Within DFT (r2SCAN), CrFe2Mn (F-43m) is found to have an energy above hull of 77 meV/atom, a cohesive energy of 3.93 eV/atom, a states at Fermi level of 0.38 per eV per atom, an unenhanced Sommerfeld coefficient of 3.52 mJ/(mol K²) and a density of 7.33 g/cm³.